DFT results

We ran r2SCAN+U on Cr1 O6 Rh3 [Pbca, orthorhombic] and found that its net moment is 0.00 μB per formula unit.

We ran r2SCAN+rVV10 on Bi1 Na1 Te2 [R-3m, rhombohedral] and found that its magnetic moment is 0.00 μB/formula unit.

We ran DFT (r2SCAN) on AgAlS2 [P-4m2] and found that its net moment is 0.00 μB per formula unit.

We ran r2SCAN+rVV10 on F6 Li1 Rb1 Sn1 [P-31c, trigonal] and found that its magnetic moment is 0.00 μB per formula unit.